- Hf6NbAl5 (Cmmm): DFT-r2SCAN energy above hull 107 meV/atom, cohesive energy 5.55 eV/atom, states at Fermi level 0.61 per eV per atom, unenhanced Sommerfeld coefficient 17.3 mJ/(mol K²), density 9.53 g/cm³, formation energy with spin-orbit coupling -0.332 eV/atom
- ScMn6GaSn5 (P-6m2, hexagonal): DFT-r2SCAN energy above hull 9 meV/atom, cohesive energy 3.45 eV/atom, states at Fermi level 0.61 per eV per atom, unenhanced Sommerfeld coefficient 18.8 mJ/(mol K²), density 7.28 g/cm³, formation energy with spin-orbit coupling -0.176 eV/atom